{"compound": "As4Te5", "space_group": "#11", "method": "PET-OMAD-S+D3(BJ) (machine-learned potential)", "unit cell volume [Å³]": 488.5, "number of formula units Z": 2, "volume per atom [Å³]": 27.14}
{"compound": "Sn4PdNiOs2Ta4", "space_group": "#82", "method": "hybrid DFT (HSE06)", "unit cell volume [Å³]": 462.4, "number of atoms in the cell": 24}
{"compound": "In6Mg6Sr", "space_group": "#71", "method": "DFT (r2SCAN)", "unit cell volume [Å³]": 638.6, "number of formula units Z": 2}
{"compound": "RhSi4O10", "space_group": "#130", "method": "BEEF-vdW", "unit cell volume [Å³]": 875.7, "number of atoms in the cell": 60}
{"compound": "CaY6Ag", "space_group": "P-6m2", "method": "DFT-PBE", "unit cell volume [Å³]": 248.0, "number of formula units Z": 1, "volume per atom [Å³]": 31.00}
{"compound": "CaNiAg4", "space_group": "P-6m2", "method": "r²SCAN+rVV10", "unit cell volume (6 atoms) [Å³]": 114.2, "volume per atom [Å³]": 19.03}
{"compound": "Pt4Ni", "space_group": "I4/m", "method": "SevenNet-l3i5 (machine-learned potential)", "unit cell volume (Z = 2) [Å³]": 147.7}
{"compound": "PdCaSi", "space_group": "#129", "method": "DFT (r2SCAN)", "unit cell volume (6 atoms) [Å³]": 122.7, "volume per atom [Å³]": 20.44}
{"compound": "VPdKO4", "space_group": "#12", "method": "r²SCAN+rVV10", "unit cell volume [Å³]": 444.4, "number of formula units Z": 4, "volume per atom [Å³]": 15.87}
{"compound": "CeSnO4", "space_group": "C2/c", "method": "SevenNet-0 (machine-learned potential)", "unit cell volume (24 atoms) [Å³]": 321.1, "volume per atom [Å³]": 13.38}
{"compound": "TaYO4", "space_group": "#4", "method": "DFT-PBEsol", "unit cell volume [Å³]": 139.7, "number of atoms in the cell": 12}
{"compound": "NbYN2", "space_group": "#62", "method": "DFT (r2SCAN)", "unit cell volume [Å³]": 201.4, "number of formula units Z": 4}
{"compound": "Mg3RhCu2", "space_group": "P4/mmm", "method": "DFT-PBEsol", "unit cell volume (Z = 1) [Å³]": 89.64}
{"compound": "Zn4BeMgSe2Te4", "space_group": "#8", "method": "AM05", "unit cell volume (24 atoms) [Å³]": 620.6}
{"compound": "InAl2N3", "space_group": "P63mc", "method": "r²SCAN+rVV10", "unit cell volume [Å³]": 143.9, "number of formula units Z": 2}
{"compound": "CdHo2Sb4", "space_group": "#115", "method": "r²SCAN+rVV10", "unit cell volume (7 atoms) [Å³]": 191.0, "volume per atom [Å³]": 27.29}